- AgBO2 (C2/c): HSE06+BSE n<sub>BSE</sub>(589 nm) 2.008
- MgAl<sub>2</sub>Se<sub>4</sub> (I-4): HSE06+BSE n<sub>BSE</sub>(589 nm) 2.560
- tetragonal NbSbP2O10 (P4mm), biaxially strained by -1.6% in the (001) plane: HSE06+BSE n<sub>BSE</sub>(589 nm) 1.931